When Cs3ReF8 (#186) is calculated with DFT-HSE06, the calculated least direct gap is 4.10 eV.
We ran DFT-r2SCAN on Sc3Ga2 (#127) (no spin) and found that its formation energy is -0.60 eV per atom.